DFT results

Dy2ReO5 in #87 by DFT (r2SCAN) → energy separation between the two lowest conduction bands 0.04 eV, effective mass of a hole (m*_h) 3.3 m_0, effective hole mass for density of states calculations 14 m_0, effective density of states in the valence band at 300 K 1.3e+21 per cm³